DFT results

crystal  symmetry  case  functional  remark  result
CuSc5S8  F-43m  electrons  HSE06 + SOC  -  S (600 K, doping 1e+18 cm⁻³) -635 μV/K; S (600 K, doping 1e+19 cm⁻³) -438 μV/K; S (600 K, doping 1e+20 cm⁻³) -247 μV/K; S (600 K, doping 1e+21 cm⁻³) -90 μV/K
tetragonal HfMnRhPt  I4̄m2, no. 119  -  r2SCAN  -  plasma frequency 5.81 eV; Fermi velocity vF (rms) 6.93 ×10⁵ m/s; interconnect figure of merit ρλ 10.5 ×10⁻¹⁶ Ω m²; minimum plasma frequency 3.10 eV; highest plasma frequency ωp in any direction 6.77 eV; best-axis ρλ 7.74 ×10⁻¹⁶ Ω m²
monoclinic MoP₅O₁₅  P2₁/m, no. 11  -  r2SCAN+U+rVV10  -  me* (DOS) 21 m₀; NC (300 K) 2.4e+21 cm^-3; E(next same-spin CB) − E(lowest CB) 0.00 eV; ΔE from CBM to opposite-spin CBM 1.51 eV; effective hole mass 12 m₀; mh* (∥ layers) 21 m₀
tetragonal Ga₂GeS  I4̄2d, no. 122  -  HSE06  -  ΔEf -0.36 eV/atom
rhombohedral Zn₄Se₃S  R3m, no. 160  selenium monovacancy, position 3a, x/a = 0, y/b = 0, z/c = 0.81  HSE06  further charges may be stable  charge-state transition level (0/2+) referenced to the VBM 1.34 eV; charge-state transition level (0/2+) under the CBM 1.13 eV; charge-state transition level (2−/0) referenced to the VBM 2.40 eV; charge-state transition level (2−/0) under the CBM 0.07 eV
orthorhombic Ir₂Si(100) on a tetragonal AlInP₂(100) [zincblende (110)] substrate  -  -  r2SCAN+rVV10 with HSE06 band edges  this method failed a lab check: a barrier's change between two metals on one substrate  Schottky barrier Φn 1.17 eV; Schottky barrier Φp 1.02 eV
SnGeO4  Pmmm  +3% uniaxial strain along [100]  MACE-MPA-0 (machine-learned potential)  -  lowest optical phonon frequency at Γ (imaginary shown as negative) 91.94 cm^-1
hexagonal Sm₃CuSnS₇  P6₃, no. 173  -  r2SCAN  -  average energy of the polar longitudinal-optic modes 32 meV
BaZr4(PO4)6  R-3  electrons  HSE06 + SOC  The electrons are so heavy that they may hop rather than move in bands, which the calculation assumes  maximum power factor divided by relaxation time at 300 K 5.2 ×10¹⁰ W/(m K² s); maximum power factor divided by relaxation time at 600 K 5.0 ×10¹⁰ W/(m K² s); maximum power factor divided by relaxation time at 900 K 4.9 ×10¹⁰ W/(m K² s)
monoclinic C₆H₄N₈O₃  C2/c, no. 15  -  r2SCAN+rVV10  -  energy above the convex hull 548 meV/atom; cohesive energy 4.78 eV/atom; crystal density 1.82 g/cc
triclinic ZnIn₂Se₂S₂  P1, no. 1  conduction electrons  HSE06 + SOC  -  S (300 K, doping 1e+18 cm⁻³) -282 μV/K; S (300 K, doping 1e+19 cm⁻³) -112 μV/K; S (300 K, doping 1e+20 cm⁻³) -30 μV/K
orthorhombic Tl₂AgCuBr₅  Cmc2₁, no. 36  -  r2SCAN+U+rVV10  -  ⟨V_Bader⟩(Tl) 28.0 Å^3; ⟨V_Bader⟩(Ag) 19.1 Å^3; ⟨V_Bader⟩(Cu) 14.5 Å^3; ⟨V_Bader⟩(Br) 31.7 Å^3
monoclinic CuInSeS(1 1 1̄) surface  Cc, no. 9  top layer Cu, then Se, from the bulk band edges  HSE06  -  VBM depth below vacuum 5.78 eV
VO2  Pmma  neutral O vacancy, site 2e at 0.25 0 0.95, O-rich  r2SCAN+U  -  change in total magnetization 2 Bohr magnetons
triclinic InAlSe₂  P1̄, no. 2  -  r2SCAN+rVV10  -  me* (DOS) 0.56 m₀; NC (300 K) 1e+19 cm^-3; gap to the next-higher conduction band 1.22 eV; effective hole mass 0.37 m₀; valence-band density-of-states effective mass 0.51 m₀; valence-band effective DOS at 300 K 9.2e+18 cm^-3
hexagonal CaGa₃  P6₃/mmc, no. 194  -  r2SCAN  -  density of states at the Fermi level 0.51 per eV per atom